Simulation summary

crystal, space group, case, functional, remark, defect formation enthalpy ΔH_f [eV]
BaWN3, #1, "neutral barium vacancy defect (site 1 of 2), 30 atoms per supercell, pure elements as reference", r²SCAN+rVV10, doubtful, 6.0